DFT results

At the HSE06 hybrid DFT level, Mg7NiO8 in P4/mmm, no. 123 shows a largest sphere-integrated Ni moment magnitude of 1.68 Bohr magnetons. According to HSE06 hybrid DFT, PaCCl in C2/m, no. 12 has a largest sphere-integrated Pa moment magnitude of 0.43 Bohr magnetons. At the HSE06 hybrid DFT level, NaAcCoO4 in P21/m shows a largest sphere-integrated Co moment magnitude of 3.04 Bohr magnetons and a largest sphere-integrated O moment magnitude of 0.44 Bohr magnetons. At the HSE06 hybrid DFT level, VOI in Pmmn, no. 59 shows a largest sphere-integrated V moment magnitude of 1.54 Bohr magnetons. At the HSE06 hybrid DFT level, BaPdO(AsO4) in C2/c, no. 15 shows a largest sphere-integrated Pd moment magnitude of 0.37 Bohr magnetons. At the HSE06 hybrid DFT level, Li2MnI5 in Cm, no. 8 shows a largest sphere-integrated Mn moment magnitude of 4.23 Bohr magnetons. At the HSE06 hybrid DFT level, Ba5Bi3O in I4/mcm shows a largest sphere-integrated Bi moment magnitude of 0.20 Bohr magnetons. At the HSE06 hybrid DFT level, K2MnU3O11 in R-3c, no. 167 shows a largest sphere-integrated Mn moment magnitude of 4.30 Bohr magnetons. At the HSE06 hybrid DFT level, RbK2CeCl6 in P2_1/c, no. 14 shows a largest sphere-integrated Ce moment magnitude of 0.98 Bohr magnetons. According to HSE06 hybrid DFT, BiMnWO6 in Cc, no. 9 has a largest sphere-integrated Mn moment magnitude of 3.32 Bohr magnetons. At the HSE06 hybrid DFT level, MnP2O7 in P6_3/m, no. 176 shows a largest sphere-integrated Mn moment magnitude of 2.60 Bohr magnetons. At the HSE06 hybrid DFT level, SrVO3 in P4/mbm shows a largest sphere-integrated V moment magnitude of 0.75 Bohr magnetons. According to HSE06 hybrid DFT, Ag2HgCdF8 in F222, no. 22 has a largest sphere-integrated Ag moment magnitude of 0.63 Bohr magnetons. According to HSE06 hybrid DFT, Li2NpMo2O10 in P-1, no. 2 has a largest sphere-integrated Np moment magnitude of 0.81 Bohr magnetons. According to HSE06 hybrid DFT, Mn(NH3)2Cl2 in C2/m, no. 12 has a largest sphere-integrated Mn moment magnitude of 4.26 Bohr magnetons. At the HSE06 hybrid DFT level, YCoF5 in C2/c, no. 15 shows a largest sphere-integrated Co moment magnitude of 2.63 Bohr magnetons. According to HSE06 hybrid DFT, Na2VCl6 in P2_1/c, no. 14 has a largest sphere-integrated V moment magnitude of 0.95 Bohr magnetons. According to HSE06 hybrid DFT, KIrF5 in C2/c, no. 15 has a largest sphere-integrated Ir moment magnitude of 0.52 Bohr magnetons. According to HSE06 hybrid DFT, Ra2GdCu2CoO7 in Pmmm, no. 47 has a largest sphere-integrated Gd moment magnitude of 6.91 Bohr magnetons, a largest sphere-integrated Co moment magnitude of 1.69 Bohr magnetons and a largest sphere-integrated Cu moment magnitude of 0.67 Bohr magnetons. At the HSE06 hybrid DFT level, Ba2InF8 in C2/m shows a largest sphere-integrated F moment magnitude of 0.48 Bohr magnetons. According to HSE06 hybrid DFT, Ca3ScSe4 in Cmmm, no. 65 has a largest sphere-integrated Sc moment magnitude of 0.25 Bohr magnetons. According to HSE06 hybrid DFT, Ba7Mn(BO3)6 in R-3, no. 148 has a largest sphere-integrated Mn moment magnitude of 2.76 Bohr magnetons. At the HSE06 hybrid DFT level, double perovskite Ca2FeOsO6 shows a largest sphere-integrated Fe moment magnitude of 4.00 Bohr magnetons and a largest sphere-integrated Os moment magnitude of 1.36 Bohr magnetons. At the HSE06 hybrid DFT level, NdYBr5 in P21/m (remark: 4f moments left out) shows a largest sphere-integrated Nd moment magnitude of 0.17 Bohr magnetons and a largest sphere-integrated Y moment magnitude of 0.17 Bohr magnetons.